Calculated properties

- Ag4Au (space group R-3m, no. 166): PBE cell volume (hexagonal axes, Z = 3) 266.7 Å³, volume per atom 17.78 Å³